First-principles data

Calculations on Li$_{2}$HfF$_{6}$ (lithium hexafluorohafnate) in P-31m with rev-vdW-DF2 yield a magnetization M of 0.00 Bohr magnetons per atom.
Calculations on Ba$_{5}$O$_{4}$S in I4/m with r2SCAN+rVV10 yield a magnetization M of 0.00 Bohr magnetons per atom.
With r2SCAN+rVV10, we obtain for vacancy-ordered double perovskite cesium tellurium iodide a magnetization M of 0.00 Bohr magnetons per atom.
With DFT-PBE, we obtain for Y$_{2}$Zn$_{2}$Al in Immm a magnetization M of 0.00 Bohr magnetons per atom.
With DFT-r2SCAN, we obtain for Pt$_{3}$Au in R-3m a magnetization M of 0.00 Bohr magnetons per atom.
Calculations on RhVO$_{4}$ (rhodium vanadate) in Cmcm with DFT-r2SCAN yield a magnetization M of 0.00 Bohr magnetons per atom.
With DFT-r2SCAN, we obtain for spinel-type beryllium phosphorus nitride a magnetization M of 0.00 Bohr magnetons per atom.
Calculations on K$_{2}$Be$_{5}$H$_{12}$ in P1 with DFT-r2SCAN yield a magnetization M of 0.00 Bohr magnetons per atom.
Calculations on HgCdSbBr in Pmma with r2SCAN+D4 yield a magnetization M of 0.00 Bohr magnetons per atom.
Calculations on Ni3PdS4 in P42/m with DFT-PBE yield a magnetization M of 0.00 Bohr magnetons per atom.
Calculations on RbMg$_{2}$Ta$_{3}$O$_{10}$ in P4/mmm with DFT-HSE06 yield a magnetization M of 0.00 Bohr magnetons per atom.
With DFT-r2SCAN, we obtain for YbHfTa$_{2}$Ge$_{2}$ in P4mm (remark: the magnetic order is undecided) a magnetization M of 0.19 Bohr magnetons per atom.
Calculations on CuAl2-type Ta$_{2}$Ni with DFT-r2SCAN yield a magnetization M of 0.00 Bohr magnetons per atom.
Calculations on TiWP$_{2}$ in Imm2 with DFT-r2SCAN yield a magnetization M of 0.00 Bohr magnetons per atom.
With DFT-PBE, we obtain for LiLuPt$_{2}$ in Fm-3m a magnetization M of 0.00 Bohr magnetons per atom.
Calculations on TlB$_{2}$N$_{2}$ in Pmc2$_{1}$ with r2SCAN+rVV10 yield a magnetization M of 0.00 Bohr magnetons per atom.
With DFT-r2SCAN, we obtain for ZrBe$_{2}$ in P6/mmm a magnetization M of 0.00 Bohr magnetons per atom.
Calculations on CsMn$_{2}$(PO$_{4}$)$_{2}$ in I-4 with DFT-r2SCAN (remark: the magnetic order is undecided) yield a magnetization M of 0.69 Bohr magnetons per atom.
With r2SCAN+rVV10, we obtain for Ag$_{2}$Ba$_{3}$O$_{4}$Br in P4/mmm a magnetization M of 0.00 Bohr magnetons per atom.
With DFT-r2SCAN, we obtain for YZnSi in P-6m2 a magnetization M of 0.00 Bohr magnetons per atom.
With r2SCAN+U, we obtain for Mn$_{3}$SiO$_{5}$ in C2/m a magnetization M of 0.00 Bohr magnetons per atom.
Calculations on CrAl$_{8}$ in R-3 with DFT-r2SCAN yield a magnetization M of 0.00 Bohr magnetons per atom.
With DFT-r2SCAN, we obtain for Pr2CuGaO6 in P21/c (remark: 4f moments left out) a magnetization M of 0.00 Bohr magnetons per atom.
Calculations on ReAlSi in Fdd2 with DFT-r2SCAN yield a magnetization M of 0.00 Bohr magnetons per atom.